| Formula | Symmetry | Functional | Remark | Total magnetic moment per formula unit [μB] |
|---|---|---|---|---|
| MnCs2Cl5Br | I4mm, tetragonal | GGA-PBEsol | another spin order may be lower | 3.00 |
| Os3NiLu2 | R-3m, rhombohedral | GGA-PBE | - | 0.00 |
| InZn2AgSe4 | I-4, tetragonal | r2SCAN+rVV10 | - | 0.00 |
| NiY2Ge2 | Immm, orthorhombic | GGA-PBEsol | - | 0.00 |
| ZnTeO3 | Pnma | r2SCAN meta-GGA | - | 0.00 |
| LaPb4TlSe6 | I41/amd, tetragonal | r2SCAN+rVV10 | - | 0.00 |
| MoNbTe | P4/nmm, tetragonal | vdW-DF-cx | - | 0.00 |
| barium iron niobate | I4/mmm, tetragonal | RPBE | another spin order may be lower | 5.00 |
| RuSrTeO6 | P312, trigonal | DFT-LDA | other calculations of this phase find no net moment | 2.00 |
| Ga2SiTe5 | I-42d, tetragonal | r2SCAN+rVV10 | - | 0.00 |
| Zn3NiGd2 | Pmm2, orthorhombic | GGA-PBEsol | another spin order may be lower | 14.55 |
| Ga2PtFe | P4/mmm, tetragonal | GGA-PBEsol | - | 0.44 |
| Mn3MoAs3 | C2/m, monoclinic | r2SCAN+rVV10 | the magnetic order is undecided | 7.77 |
| IrCe2Ge | P21/m, monoclinic | BEEF-vdW | another spin order may be lower | 0.97 |
| RuHoGe | Pnma, orthorhombic | r2SCAN meta-GGA | 4f moments left out | 0.00 |
| Co27Mn26Lu | Pm-3m, cubic | r2SCAN meta-GGA | - | 106.39 |